First-principles data

tetragonal CrSiZr in I4/mmm by r2SCAN -> average Bader volume of Zr 15.2 Å^3, average Bader volume of Cr 12.9 Å^3, average Bader volume of Si 21.5 Å^3